First-principles data

Crystal & Space group & Functional & Remark & Total magnetic moment [μB/formula unit] \\
\hline
tetragonal HfFeGe & P4/nmm, No. 129 & DFT (r2SCAN) & - & 2.5 \\
A-type Eu2O3 & P-3m1 & DFT (r2SCAN) & - & 12.0 \\
hexagonal NbNiOs & P6_3/mmc, No. 194 & DFT (r2SCAN) & - & 0.00 \\
rock-salt LaS & Fm-3m & DFT (r2SCAN) & - & 0.00 \\
monoclinic KBi7Cu7RuO8Se8 & Pm, No. 6 & DFT (r2SCAN) & - & 0.00 \\
tetragonal Mn5FeGa2 & P-4m2, No. 115 & DFT (r2SCAN) & - & 2.95 \\
rhombohedral SrSnS2 & R-3m, No. 166 & DFT (r2SCAN) & - & 0.00 \\
NiAs-type chromium(II) telluride & - & DFT (r2SCAN) & - & 4.0 \\
zinc-blende BeS & F-43m & hybrid DFT (HSE06) & - & 0.00 \\
Sb2O3 & P41212 & DFT (r2SCAN) & - & 0.00 \\
monoclinic Hf15OsGe16 & Cm, No. 8 & DFT (PBEsol) & - & 0.00 \\
monoclinic SrFe3V4O12 & C2/m, No. 12 & DFT (r2SCAN) & another spin order may be lower & 4.08 \\
monoclinic Ca4MnHgO6 & C2/m, No. 12 & DFT-LDA & another spin order may be lower & 4.98 \\
tetragonal PbCeN & P4/nmm, No. 129 & DFT (r2SCAN) & - & 0.00 \\
Cs2Ag2ZrTe4 & P42/mcm & DFT (r2SCAN) & - & 0.00 \\
orthorhombic Si2N3H3F2 & Fdd2, No. 43 & DFT (r2SCAN) & - & 0.00 \\
rhombohedral KYO2 & R-3m, No. 166 & DFT (r2SCAN) & - & 0.00 \\
cubic MgMn4O8 & F-43m, No. 216 & DFT (PBE) & another spin order may be lower & 10.01 \\
rhombohedral V7O6F2 & R-3m, No. 166 & r2SCAN+U+rVV10 & the magnetic order is undecided & 0.00 \\
(HF)3(NF3) & P1 & HSE06+D3 & - & 0.00 \\
triclinic Mn11ScGe11O33(BO3) & P1, No. 1 & hybrid DFT (HSE06) & the magnetic order is undecided & 5.00 \\
tetragonal YAgTe2 & P-42_1m, No. 113 & r2SCAN+rVV10 & - & 0.00 \\
tetragonal NaGaGeSe4 & I-4, No. 82 & r2SCAN+rVV10 & - & 0.00 \\
trigonal Hf5SiN3 & P3m1, No. 156 & DFT (r2SCAN) & - & 0.00 \\